lanthanum gold antimonide La$_3$Au$_3$Sb$_4$ (I-43d)
functional: r2SCAN+rVV10
conventional cell volume: 1048 Å³
number of atoms in the cell: 40

scandium indium aluminum nitride Sc$_2$InAlN$_4$ (R-3m)
functional: DFT-PBEsol
volume of the conventional unit cell (hexagonal axes): 260.0 Å³
number of formula units Z: 3

hafnium silicate (F-43m)
functional: SevenNet-l3i5+D3(BJ) (machine-learned potential)
cell volume V (Z = 4): 557.9 Å³

HfSi (Cmcm)
functional: DFT-PBE
volume of the conventional unit cell (8 atoms): 160.7 Å³
volume per atom: 20.09 Å³

Br1 Ca2 Cl2 O2 (C2/m)
functional: OFR2
volume of the conventional unit cell: 289.9 Å³
number of formula units Z: 2

Cd1 K2 O10 Se2 (P-1)
functional: DFT-r2SCAN
cell volume V: 241.8 Å³
number of formula units Z: 1

zinc indium gallium sulfide ZnInGaS$_4$ (I-4)
functional: BEEF-vdW
cell volume V: 327.8 Å³
number of atoms in the cell: 14

titanium iron silicide TiFe$_2$Si$_2$ (Pbcm)
functional: DFT-r2SCAN
unit cell volume (Z = 4): 246.8 Å³

wurtzite beryllium selenide
functional: DFT-PBE
cell volume V (Z = 2): 69.44 Å³

Y-Ni-Ru-Ga compound Y$_4$NiRu$_3$Ga (Cm)
functional: DFT-PBEsol
volume of the unit cell: 355.3 Å³
number of atoms in the cell: 18

Cu2 La1 Lu1 O2 Te2 (P4mm)
functional: MACE-MPA-0+D3(BJ) (machine-learned potential)
unit cell volume (Z = 1): 149.0 Å³

barium cadmium oxide BaCdO$_2$ (P4/mmm)
functional: HISS
unit cell volume: 68.51 Å³
number of atoms in the cell: 4

scandium vanadium silicide Sc$_2$VSi$_2$ (Immm)
functional: DFT-PBE
unit cell volume (10 atoms): 176.6 Å³

Cd1 Mg1 S1 Se1 (R3m)
functional: PET-OMAD-S (machine-learned potential)
cell volume V (hexagonal axes): 303.8 Å³
number of formula units Z: 3

vanadium chromium cobalt arsenide VCr$_2$CoAs$_3$ (C2/m)
functional: r2SCAN+rVV10
cell volume: 423.9 Å³
number of atoms in the cell: 28

YTi4Ru5 (P4/mmm)
functional: DFT-r2SCAN
volume of the conventional unit cell: 153.9 Å³
number of formula units Z: 1